{"compound": "HgCdTe2", "space_group": "No. 8", "method": "r2SCAN+rVV10", "remark": "without LO-TO splitting", "top optical phonon [cm-1]": 148}
{"compound": "NaLi2TlCd4Co2S8", "space_group": "P-3m1", "method": "DFT (r2SCAN)", "energy of formation [eV/atom]": -0.80}
{"compound": "Sb2Te(0001) (P-3m1) on Pt2Ge(11-21) (P-62m)", "method": "r2SCAN+rVV10", "work of separation [J/m²]": 1.30, "shortest distance across [Å]": 2.57, "contact potential [eV]": -0.816}
{"compound": "CaMgPb", "space_group": "Pnma", "method": "DFT (r2SCAN)", "elastic constant (C44) [GPa]": 35.6, "elastic constant (C55) [GPa]": 30.7, "elastic constant (C66) [GPa]": 30.6}
{"compound": "K3YU2Se6", "space_group": "No. 12", "method": "r2SCAN+rVV10 shifted to the HSE06 gap", "refractive index at long wavelengths": 2.52, "electronic permittivity": 6.37, "refractive index at 589 nm": 2.18, "birefringence at long wavelengths": 0.517, "birefringence at 589 nm": 0.201, "onset of direct absorption at 1 per μm [eV]": 1.26}
{"compound": "B(01-12) (R-3m)/HfGeO4(001) (I41/a) junction", "method": "r2SCAN+rVV10 with HSE06 band edges", "valence offset (film less substrate) [eV]": 4.57, "conduction offset (film less substrate) [eV]": 0.38}
{"compound": "La3Y2Rh2", "space_group": "C2/m", "method": "DFT (r2SCAN)", "plasma frequency [eV]": 2.84, "rms Fermi velocity [×10⁵ m/s]": 3.17, "resistivity times mean free path [×10⁻¹⁶ Ω m²]": 20.7, "lowest plasma frequency [eV]": 2.31, "highest plasma frequency [eV]": 3.37, "resistivity times mean free path along best axis [×10⁻¹⁶ Ω m²]": 15.2}
{"compound": "C2H9N5S7", "space_group": "No. 2", "method": "rev-vdW-DF2", "mean electron mass [m_e]": 3.04}